First-principles data

- CdI2-type palladium ditelluride: r²SCAN+rVV10 S11 + S12 at 0 K 7.79 1/TPa, compliance coefficient S13 (0 K) -4.44 1/TPa, compliance coefficient S33 (0 K) 18.9 1/TPa
- rhombohedral calcium cyanate (CaC2O2N2) (R3c): DFT (r2SCAN) S11 + S12 at 0 K 4.63 1/TPa, compliance coefficient S13 (0 K) -1.72 1/TPa, compliance coefficient S33 (0 K) 14.0 1/TPa
- Ti2AlC MAX phase (P63/mmc): DFT (r2SCAN) S11 + S12 at 0 K 2.82 1/TPa, compliance coefficient S13 (0 K) -0.60 1/TPa, compliance coefficient S33 (0 K) 3.74 1/TPa
- tetragonal CuAl3P2Se2 (P-4m2): DFT (r2SCAN) S11 + S12 at 0 K 8.87 1/TPa, compliance coefficient S13 (0 K) -4.86 1/TPa, compliance coefficient S33 (0 K) 14.3 1/TPa